Calculated properties

| Compound | Space group | Theory | Remark | Magnetic moment [μB/formula unit] |
|---|---|---|---|---|
| α-cobalt(II) iodide | P-3m1 | r²SCANh | in its own antiferromagnetic order | 0.00 |
| CsLa2Ag3Te5 | Cmcm | r²SCAN+rVV10 | - | 0.00 |
| Sr3CaZrO6 | R-3c | r²SCAN | - | 0.00 |
| TiSn | P-3m1 | BLYP | another spin order may be lower | 0.95 |
| C14 HfFe2 | P63/mmc | r²SCAN | - | 3.68 |
| Zn2AlAsO6 | R3 | r²SCAN+rVV10 | - | 0.00 |
| PtSnSe | Pca21 | r²SCAN+rVV10 | - | 0.00 |
| EuCuGa3 | I4mm | HISS | not the ground state | 7.06 |
| manganese sulfate | Cmcm | LAK | other calculations of this phase find no net moment | 5.00 |
| BeVF4 | Cmcm | r²SCAN+U | - | 0.00 |
| Fe8GeTe7 | P4mm | r²SCAN | - | 0.00 |
| Sc2MnFeAu8 | I4/mmm | HSE06 | another spin order may be lower | 7.98 |
| Ca3Fe2O5Cl2 | Fmm2 | r²SCAN | - | 0.00 |
| CdWCl6 | P-6m2 | r²SCAN+D4 | - | 0.00 |
| AcPuO5 | Immm | r²SCAN | - | 0.00 |
| VPt2NiSi2 | Pmc21 | PBE | another spin order may be lower | 1.82 |
| SrCoTeO5 | C2/c | r²SCAN+U | - | 0.00 |
| In3AlP4 | P-43m | r²SCAN+rVV10 | - | 0.00 |
| CsRh2AsP | I4mm | PBE | - | 0.00 |
| TbRhSn2 | Cmcm | PBE | 4f moments left out | 0.00 |
| Rb2VCl4F2 | C2/m | r²SCAN+rVV10 | - | 0.00 |
| La2NiOsO6 | R-3 | r²SCAN | - | 0.00 |
| La27RhPt17 | P1 | r²SCAN | - | 0.00 |
| Nb3Te | Pm-3n | r²SCAN | - | 0.00 |
| Ba3NiO4 | R-3 | r²SCAN+U | - | 0.00 |
| PbSnS3 | C2/m | r²SCAN+rVV10 | - | 0.00 |
| Ti2NbPd | Fm-3m | r²SCAN+rVV10 | the magnetic order is undecided | 0.2 |
| EuGa2H8 | I-4 | HSE06 | - | 7.00 |
| Zr5Pt3Ga | P63/mcm | r²SCAN | - | 0.00 |
| VGeO4 | Cmmm | PBEsol | other calculations of this phase find no net moment | 0.96 |
| FeIn7V8O28 | P1 | r²SCAN+U | the magnetic order is undecided | 11.0 |
| Cu2NiGe | P4/mmm | r²SCAN | - | 0.00 |